Calculated properties

crystal & space group & method & result \\
\hline
YbRuRhGe2 & I-4m2, #119 & r2SCAN & density of states at the Fermi energy including spin-orbit interaction 1.32 per eV per atom \\
Ta3VGe2C2 & P3m1 & r2SCAN & density of states at the Fermi energy including spin-orbit interaction 0.34 per eV per atom \\
BaIr2In5 & Immm, #71 & r2SCAN & density of states at the Fermi energy including spin-orbit interaction 0.48 per eV per atom \\
AgPdIrO6 & P-31c, #163 & r2SCAN & density of states at the Fermi energy including spin-orbit interaction 0.28 per eV per atom \\
Au2TaAl & P4mm, #99 & r2SCAN & density of states at the Fermi energy including spin-orbit interaction 0.25 per eV per atom \\
ScPd2Au6 & C2/m, #12 & r2SCAN & density of states at the Fermi energy including spin-orbit interaction 0.31 per eV per atom \\
Ba3Sn2Bi2 & C2/m, #12 & r2SCAN+rVV10 & density of states at the Fermi energy including spin-orbit interaction 0.30 per eV per atom \\
NbNi9Sn2 & P4/mmm, #123 & r2SCAN & density of states at the Fermi energy including spin-orbit interaction 0.35 per eV per atom \\
LaMg3Ir2 & C2/m & r2SCAN & density of states at the Fermi energy including spin-orbit interaction 0.39 per eV per atom; SOC-corrected cohesive energy 4.06 eV atom⁻¹ \\
Ca4Au3 & R-3m, #166 & r2SCAN & density of states at the Fermi energy including spin-orbit interaction 0.73 per eV per atom \\
TaBTe & R-3m, #166 & r2SCAN+rVV10 & density of states at the Fermi energy including spin-orbit interaction 0.15 per eV per atom \\
Co2Pt2O7 & Fd-3m, #227 & r2SCAN+U & density of states at the Fermi energy including spin-orbit interaction 0.37 per eV per atom \\
V3Ru3Pt2 & Pmmm, #47 & r2SCAN & density of states at the Fermi energy including spin-orbit interaction 0.61 per eV per atom; SOC-corrected cohesive energy 5.70 eV atom⁻¹ \\
Sr2UTiS6 & C2/m, #12 & r2SCAN & density of states at the Fermi energy including spin-orbit interaction 0.25 per eV per atom \\
Ti5TaN6 & C2/m, #12 & r2SCAN & density of states at the Fermi energy including spin-orbit interaction 0.43 per eV per atom; SOC-corrected cohesive energy 6.76 eV atom⁻¹ \\
Ca4AuZn3 & Pmm2, #25 & r2SCAN & density of states at the Fermi energy including spin-orbit interaction 0.67 per eV per atom \\